Calculations on Hf2RhZr (#123) with r2SCAN yield a field gradient Vzz (Hf) of 4.47 ×10²¹ V/m², a field gradient's asymmetry (Hf) of 0.00, a quadrupole coupling size (Hf) of 364 MHz, a highest NQR line (Hf) of 78.1 MHz, a field gradient Vzz (Zr) of 5.12 ×10²¹ V/m² and a field gradient's asymmetry (Zr) of 0.00. With r2SCAN, we obtain for CoHfScSi2 (#12) a field gradient Vzz (Sc) of -0.86 ×10²¹ V/m², a field gradient's asymmetry (Sc) of 0.85, a quadrupole coupling size (Sc) of 4.59 MHz, a highest NQR line (Sc) of 0.907 MHz, a field gradient Vzz (Hf) of 12.9 ×10²¹ V/m² and a field gradient's asymmetry (Hf) of 0.69. Calculations on Al5Ir2Y (#71) with r2SCAN yield a field gradient Vzz (Y) of 12.6 ×10²¹ V/m² and a field gradient's asymmetry (Y) of 0.33. Calculations on Ca2GaPt4Sn3 (#115) with r2SCAN yield a field gradient Vzz (Ca) of 0.94 ×10²¹ V/m², a field gradient's asymmetry (Ca) of 0.12, a quadrupole coupling size (Ca) of 0.927 MHz, a highest NQR line (Ca) of 0.198 MHz, a field gradient Vzz (Ga) of -2.40 ×10²¹ V/m² and a field gradient's asymmetry (Ga) of 0.00. With r2SCAN, we obtain for Ag2SbY5 (#140) a field gradient Vzz (Ag) of 3.94 ×10²¹ V/m², a field gradient's asymmetry (Ag) of 0.33, a field gradient Vzz (Sb) of -3.81 ×10²¹ V/m², a field gradient's asymmetry (Sb) of 0.00, a quadrupole coupling size (Sb) of 50.0 MHz and a highest NQR line (Sb) of 15.0 MHz. With r2SCAN, we obtain for FK3O4Ru (#140) a field gradient Vzz (Ru) of -3.63 ×10²¹ V/m², a field gradient's asymmetry (Ru) of 0.00, a quadrupole coupling size (Ru) of 40.3 MHz, a highest NQR line (Ru) of 12.1 MHz, a field gradient Vzz (O) of 9.19 ×10²¹ V/m² and a field gradient's asymmetry (O) of 0.11. With r2SCAN, we obtain for CLaNNi (#129) a field gradient Vzz (La) of 0.12 ×10²¹ V/m², a field gradient's asymmetry (La) of 0.00, a quadrupole coupling size (La) of 0.579 MHz, a highest NQR line (La) of 0.124 MHz, a field gradient Vzz (Ni) of -2.47 ×10²¹ V/m² and a field gradient's asymmetry (Ni) of 0.00. Calculations on AlVMoO7 (Pnma) with r2SCAN yield a field gradient Vzz (Al) of 0.31 ×10²¹ V/m², a field gradient's asymmetry (Al) of 0.96, a quadrupole coupling size (Al) of 1.09 MHz, a highest NQR line (Al) of 0.291 MHz, a field gradient Vzz (V) of 3.50 ×10²¹ V/m² and a field gradient's asymmetry (V) of 0.83. With r²SCAN+rVV10, we obtain for GaSe3Th4 (#221) a field gradient Vzz (Ga) of 0.00 ×10²¹ V/m², a field gradient Vzz (Se) of 2.15 ×10²¹ V/m² and a field gradient's asymmetry (Se) of 0.00. Calculations on AsSnTe2Y4 (#10) with r²SCAN+rVV10 yield a field gradient Vzz (Sn) of 1.22 ×10²¹ V/m², a field gradient's asymmetry (Sn) of 0.26, a field gradient Vzz (As) of -1.42 ×10²¹ V/m², a field gradient's asymmetry (As) of 0.87, a quadrupole coupling size (As) of 10.6 MHz and a highest NQR line (As) of 5.95 MHz. Calculations on Zr2Se2S (Immm) with r2SCAN yield a field gradient Vzz (S) of -3.11 ×10²¹ V/m², a field gradient's asymmetry (S) of 0.35, a quadrupole coupling size (S) of 5.22 MHz and a highest NQR line (S) of 2.66 MHz. With r²SCAN+U+rVV10, we obtain for Br9GeMn2Rb3 (#164) a field gradient Vzz (Mn) of 0.051 ×10²¹ V/m², a field gradient's asymmetry (Mn) of 0.00, a quadrupole coupling size (Mn) of 0.408 MHz, a highest NQR line (Mn) of 0.122 MHz, a field gradient Vzz (Ge) of 0.048 ×10²¹ V/m² and a field gradient's asymmetry (Ge) of 0.00.